{"formula": "MnSe2O5", "sg": "C2/c", "case": "(110) surface, ending in Se over O", "xc": "r2SCAN+U", "tensile surface stress averaged over directions [N/m]": 1.1}
{"formula": "Ir₃Si₅", "sg": "P2₁/c", "case": "(010) facet, top layer Si, then a half layer of Ir₂Si₂ and 2 Ir", "xc": "r²SCAN", "tensile surface stress averaged over directions [N/m]": -1.1}
{"formula": "Li₃Pd", "sg": "Fm-3m", "case": "(110) facet, top layer Li₃Pd, then Li₃Pd", "xc": "r²SCAN", "tensile surface stress averaged over directions [N/m]": 0.5}
{"formula": "Sc₈C₂N₃", "sg": "C2/m", "case": "(001) facet, top layer a half layer of N, then 3 Sc", "xc": "r²SCAN", "tensile surface stress averaged over directions [N/m]": -0.7}
{"formula": "Ti₂MoC₃", "sg": "Pnma", "case": "(001) facet, top layer a half layer of Ti₂C₂, then Mo", "xc": "r²SCAN", "tensile surface stress averaged over directions [N/m]": 1.3}
{"formula": "YZn₃", "sg": "Pnma", "case": "(101) facet, top layer YZn, then Zn", "xc": "r²SCAN", "tensile surface stress averaged over directions [N/m]": 0.7}
{"formula": "Sc₂Rh₂Ga₃", "sg": "C2/m", "case": "(31-1) facet, top layer Rh, then Sc", "xc": "r²SCAN", "tensile surface stress averaged over directions [N/m]": 1.0}
{"formula": "ordered BaTe₀.₅Se₀.₅", "sg": "R-3m", "case": "(21-34) facet, top layer Ba₂TeSe, then Ba₂TeSe", "xc": "r2SCAN+rVV10", "tensile surface stress averaged over directions [N/m]": 0.4}
{"formula": "Heusler Co₂TiGa", "case": "(110) facet, top layer Co₂TiGa, then Co₂TiGa", "xc": "r²SCAN", "tensile surface stress averaged over directions [N/m]": 2.2}
{"formula": "ErTiGe", "sg": "P4/nmm", "case": "(100) facet, top layer ErTiGe, then ErTiGe", "xc": "r²SCAN", "tensile surface stress averaged over directions [N/m]": 1.4}
{"formula": "TaNiP", "sg": "Pnma", "case": "(001) surface, ending in Ni over P", "xc": "r²SCAN", "tensile surface stress averaged over directions [N/m]": 3.0}
{"formula": "copper barium tin sulfide", "sg": "P3₁21", "case": "(10-11) facet, top layer a half layer of Ba, then S", "xc": "r²SCAN", "tensile surface stress averaged over directions [N/m]": 0.1}
{"formula": "Ca₂MnTa₂O₈", "sg": "C2/c", "case": "(001) facet, top layer a half layer of O, then a half layer of O, a half layer of O and O", "xc": "r2SCAN+U", "tensile surface stress averaged over directions [N/m]": 2.0}
{"formula": "CrCl2", "sg": "Pnnm", "case": "(110) surface, ending in Cl over Cl and 2 Cr", "xc": "r2SCAN+U", "tensile surface stress averaged over directions [N/m]": 0.1}
{"formula": "Ca₃In₂As₄", "sg": "Pnnm", "case": "(010) facet, top layer Ca, then As", "xc": "r2SCAN+rVV10", "tensile surface stress averaged over directions [N/m]": 0.0}
{"formula": "ScZr₅N₄", "sg": "C2/m", "case": "(20-1) facet, top layer a half layer of Zr, then Zr and 2 N", "xc": "r²SCAN", "tensile surface stress averaged over directions [N/m]": 1.5}